## Na2MgSiSe4 [No. 121]
r2SCAN+rVV10 results
unit-cell volume: 365.6 Å³
number of atoms in the cell: 16
volume per atom: 22.85 Å³

## NbCr3Ga2C2 [No. 156]
r2SCAN results
unit-cell volume (8 atoms): 100.9 Å³